{"compound": "AuAgTi2", "space_group": "Pmm2", "system": "3/3 superlattice", "method": "PBEsol+SOC", "density of states N(E) averaged over approximately E_F ± 0.4 eV [states/eV per atom]": 1.048, "largest single-atom μ_orb (magnitude) [μB]": 0.006}
{"compound": "TaS2", "space_group": "R-3m", "method": "v2-sregTM", "density of states N(E) averaged over approximately E_F ± 0.4 eV [states/eV per atom]": 0.468}
{"compound": "InFe4Hf3", "space_group": "C2/m", "method": "HSEsol", "density of states N(E) averaged over approximately E_F ± 0.4 eV [states/eV per atom]": 0.433}
{"compound": "Cr2La3N6", "space_group": "I4/mmm", "system": "ferromagnetic (110) planes stacked antiferromagnetically", "method": "DFT (PBEsol)", "density of states N(E) averaged over approximately E_F ± 0.4 eV [states/eV per atom]": 0.608, "highest spin magnetic moment among all atomic sites [μB]": 0.219, "energy referenced to the state obtained from a ferromagnetic (FM) initial guess [meV per Cr atom]": 0.42}
{"compound": "CaSi2", "space_group": "I4_1/amd", "method": "hybrid DFT (HSE06)", "density of states N(E) averaged over approximately E_F ± 0.4 eV [states/eV per atom]": 0.236}
{"compound": "Pt2Ru5Si2Ge2", "space_group": "P3m1", "method": "SCAN", "density of states N(E) averaged over approximately E_F ± 0.4 eV [states/eV per atom]": 0.713}
{"compound": "MnHf3Sc3TeSe", "space_group": "P-6", "system": "ferromagnetic (10-10) planes stacked antiferromagnetically", "method": "BEEF-vdW", "density of states N(E) averaged over approximately E_F ± 0.4 eV [states/eV per atom]": 0.864, "highest spin magnetic moment among all atomic sites [μB]": 0.000}
{"compound": "SnGaCo2Fe8", "space_group": "I4/mmm", "method": "DFT (r2SCAN)", "density of states N(E) averaged over approximately E_F ± 0.4 eV [states/eV per atom]": 0.620, "spin polarization ratio near the Fermi energy [%]": -50.62, "maximum zone-centre phonon frequency ω_max of the modelled cell [cm⁻¹]": 291.8, "highest spin magnetic moment among all atomic sites [μB]": 2.941, "mixing enthalpy with respect to P4/mmm Fe4CoGa and P4/mmm Fe4CoSn [meV atom⁻¹]": 7.261}
{"compound": "NiRh5Mg2B2", "space_group": "P4/mbm", "system": "neutral magnesium on the nickel site, 40-site supercell", "method": "r²SCAN+rVV10", "density of states N(E) averaged over approximately E_F ± 0.4 eV [states/eV per atom]": 0.425, "spin polarization ratio near the Fermi energy [%]": -16.24, "net spin magnetization integrated over the cell [μB]": 3.596, "highest spin magnetic moment among all atomic sites [μB]": 0.963}
{"compound": "Al10NiCo3Ti2", "space_group": "Amm2", "system": "+0.8% uniaxial deformation along [010]", "method": "hybrid DFT (HSE06)", "density of states N(E) averaged over approximately E_F ± 0.4 eV [states/eV per atom]": 0.289, "E(ε) − E(0) [meV atom⁻¹]": 0.736, "applied uniaxial stress (σ > 0 for tension) [GPa]": 2.120}
{"compound": "Ga2IrV3Zr2", "space_group": "Imm2", "method": "hybrid DFT (HSE06)", "density of states N(E) averaged over approximately E_F ± 0.4 eV [states/eV per atom]": 0.523, "spin polarization ratio near the Fermi energy [%]": -4.87, "highest spin magnetic moment among all atomic sites [μB]": 2.290}
{"compound": "Ti2GaC MAX phase", "space_group": "P63/mmc", "method": "r²SCAN+D3(BJ)", "density of states N(E) averaged over approximately E_F ± 0.4 eV [states/eV per atom]": 0.354}
{"compound": "Zn2Ca2SiGe", "space_group": "C2/m", "method": "HSEsol", "density of states N(E) averaged over approximately E_F ± 0.4 eV [states/eV per atom]": 0.176, "mixing enthalpy with respect to P63/mmc CaZnSi and P63/mmc CaZnGe [meV atom⁻¹]": 0.069}
{"compound": "MoP", "space_group": "P3m1", "system": "copper substitutional on molybdenum, substitution level 1/18", "method": "DFT (r2SCAN)", "density of states N(E) averaged over approximately E_F ± 0.4 eV [states/eV per atom]": 0.366}
{"compound": "In2Sc2Y2O", "space_group": "I4/mmm", "system": "tungsten substitutional on scandium, doped with 25% tungsten", "method": "DFT (r2SCAN)", "remark": "doubtful: the average over energy may be far from the value at the Fermi level itself, and can even change the other way", "density of states N(E) averaged over approximately E_F ± 0.4 eV [states/eV per atom]": 0.521}
{"compound": "TiTa2Si2C5", "space_group": "P3m1", "system": "ordered P3m1 structure with 30% unlike-atom pairs", "method": "OFR2", "density of states N(E) averaged over approximately E_F ± 0.4 eV [states/eV per atom]": 0.280}
{"compound": "CrWO4", "space_group": "Cmmm", "method": "DFT (PBEsol)", "remark": "not the ground state", "density of states N(E) averaged over approximately E_F ± 0.4 eV [states/eV per atom]": 0.288, "spin polarization ratio near the Fermi energy [%]": 6.65, "highest spin magnetic moment among all atomic sites [μB]": 2.434}
{"compound": "CaMg6Cu6", "space_group": "P6/mmm", "system": "neutral Cu vacancy, 39-atom cell", "method": "hybrid DFT (HSE06)", "density of states N(E) averaged over approximately E_F ± 0.4 eV [states/eV per atom]": 0.333}
{"compound": "NiNb4As", "space_group": "P4/mcc", "system": "neutral arsenic on the nickel site, 24-site supercell", "method": "DFT (PBEsol)", "density of states N(E) averaged over approximately E_F ± 0.4 eV [states/eV per atom]": 0.810}
{"compound": "NbMnNi2", "space_group": "I4/mmm", "system": "spins 120° spiral", "method": "DFT (PBEsol)", "density of states N(E) averaged over approximately E_F ± 0.4 eV [states/eV per atom]": 0.994, "highest spin magnetic moment among all atomic sites [μB]": 1.823, "E − E(FM start) [meV per Mn atom]": 125.8}
{"compound": "MoSi2-type PdTi2", "space_group": "I4/mmm", "system": "lutetium substitutional on titanium, substitution level 1/18", "method": "hybrid DFT (HSE06)", "density of states N(E) averaged over approximately E_F ± 0.4 eV [states/eV per atom]": 0.529}
{"compound": "BiIn2Te", "space_group": "R-3m", "system": "neutral bismuth on the indium site, 28-site supercell", "method": "DFT (PBEsol)", "remark": "doubtful", "density of states N(E) averaged over approximately E_F ± 0.4 eV [states/eV per atom]": 0.408}
{"compound": "Ca2CuO3", "space_group": "Immm", "method": "DFT (r2SCAN)", "density of states N(E) averaged over approximately E_F ± 0.4 eV [states/eV per atom]": 0.134}
{"compound": "SnPt2La5", "space_group": "Fmmm", "system": "strontium substitutional on lanthanum (3-fold site), substitution level 1/20", "method": "hybrid DFT (HSE06)", "density of states N(E) averaged over approximately E_F ± 0.4 eV [states/eV per atom]": 0.752}
{"compound": "Ru2NbTi", "space_group": "P4/mmm", "system": "tantalum substitutional on niobium, substitution level 1/8", "method": "r²SCAN+SOC", "remark": "doubtful: the cells may differ in a second way, such as a distortion that only some of them made, so their differences needn't come from the stated change", "density of states N(E) averaged over approximately E_F ± 0.4 eV [states/eV per atom]": 0.710}
{"compound": "Ag4Hf4ScY3", "space_group": "Cm", "method": "HSEsol", "density of states N(E) averaged over approximately E_F ± 0.4 eV [states/eV per atom]": 0.601, "mixing enthalpy with respect to Cmcm ScHfAg and Cmcm YHfAg [meV atom⁻¹]": 8.875}
{"compound": "Ru5WSi4", "space_group": "P4/mmm", "system": "neutral ruthenium on the tungsten site, 40-site supercell", "method": "optPBE-vdW", "density of states N(E) averaged over approximately E_F ± 0.4 eV [states/eV per atom]": 0.287}
{"compound": "Ag2Au", "space_group": "C2/m", "method": "r²SCAN+D3(BJ)+SOC", "density of states N(E) averaged over approximately E_F ± 0.4 eV [states/eV per atom]": 0.240}
{"compound": "Cu3SbTe4", "space_group": "Fmm2", "system": "ordered, space group I-42m", "method": "hybrid DFT (HSE06)", "density of states N(E) averaged over approximately E_F ± 0.4 eV [states/eV per atom]": 0.185}
{"compound": "W3TaS2Se6", "space_group": "P-6m2", "method": "rev-vdW-DF2", "density of states N(E) averaged over approximately E_F ± 0.4 eV [states/eV per atom]": 0.188}
{"compound": "Sn8InCuAu6", "space_group": "P-3m1", "system": "neutral interstitial copper, 48-site supercell", "method": "DFT (r2SCAN)", "density of states N(E) averaged over approximately E_F ± 0.4 eV [states/eV per atom]": 0.344}
{"compound": "Pt2FeW", "space_group": "P4/mmm", "system": "molybdenum substitutional on tungsten, substitution level 1/8", "method": "DFT (r2SCAN)", "density of states N(E) averaged over approximately E_F ± 0.4 eV [states/eV per atom]": 0.531, "spin polarization ratio near the Fermi energy [%]": -26.02, "net spin magnetization integrated over the cell [μB]": 28.07, "highest spin magnetic moment among all atomic sites [μB]": 3.210}